crystal; space group; system; functional; ρ [g/cm^3]; cohesion energy [eV per atom]; total density of states (TDOS) at E_F [per eV per atom]
Rb2ThAu6; P1; no spin; r2SCAN+rVV10; 11.56; 3.74; 0.344